Simulation summary

| formula | space group | functional | remark | result |
|---|---|---|---|---|
| Ag11Sb3 | Amm2 | r²SCAN | - | convex hull distance ΔE_hull 39 meV per atom; cohesive energy Ec 2.76 eV per atom; DOS at EF 0.18 per eV per atom; unrenormalized Sommerfeld coefficient γ0 5.7 mJ/(mol K²); density 9.65 g/cc; formation energy per atom including spin-orbit coupling 0.041 eV per atom |
| La8FeRh2 | #12 | r²SCAN | - | convex hull distance ΔE_hull 142 meV per atom; cohesive energy Ec 4.48 eV per atom; DOS at EF 0.92 per eV per atom; unrenormalized Sommerfeld coefficient γ0 23.8 mJ/(mol K²); density 6.32 g/cc |
| amorphous FeBPC (atomic ratio Fe:B:P:C = 70:6:17:7) | - | r²SCAN | a learned potential made the glass | S_vib at T = 300 K 3.09 k_B per atom; zero-point energy 48.0 meV per atom |
| Cu5Ag | #65 | r²SCAN | - | convex hull distance ΔE_hull 72 meV per atom; cohesive energy Ec 3.65 eV per atom; DOS at EF 0.30 per eV per atom; unrenormalized Sommerfeld coefficient γ0 4.20 mJ/(mol K²); density 9.47 g/cc |
| In2CrVO6 | #146 | r2SCAN+U | - | phonon entropy at 50 K 9 J/(mol K); phonon entropy at 100 K 38 J/(mol K); phonon entropy at 200 K 112 J/(mol K); phonon entropy at 298 K 180 J/(mol K); phonon entropy at 600 K 331 J/(mol K); phonon entropy at 1000 K 453 J/(mol K) |
| TaTi3CN3 | #99 | PBEsol+DMFT | - | Sommerfeld coefficient γ 8.528 mJ/(mol K²) |
| CdCN2 | #166 | PBEsol, quasi-harmonic to first order, at constant pressure, with the electrons' part, if any | - | constant-pressure heat capacity at 300 K calculated with PBEsol 70.8 J/(mol K) |
| Ni4PtZn5 | P4/mmm | r²SCAN | - | convex hull distance ΔE_hull 17 meV per atom; cohesive energy Ec 3.48 eV per atom; DOS at EF 0.28 per eV per atom; unrenormalized Sommerfeld coefficient γ0 6.6 mJ/(mol K²); density 10.38 g/cc; formation energy per atom including spin-orbit coupling -0.311 eV per atom |
| Hf2TiFe3 | #123 | r²SCAN | - | convex hull distance ΔE_hull 74 meV per atom; cohesive energy Ec 5.36 eV per atom; DOS at EF 0.31 per eV per atom; unrenormalized Sommerfeld coefficient γ0 4.44 mJ/(mol K²); density 10.91 g/cc; formation energy per atom including spin-orbit coupling -0.140 eV per atom |
| YNi2Si2 | #139 | PBEsol+DMFT | - | Sommerfeld coefficient γ 8.990 mJ/(mol K²) |
| ScNiNS | #123 | PBEsol+DMFT | - | Sommerfeld coefficient γ 5.152 mJ/(mol K²) |
| V4SnC2Se | #187 | PBEsol+DMFT | - | Sommerfeld coefficient γ 17.800 mJ/(mol K²) |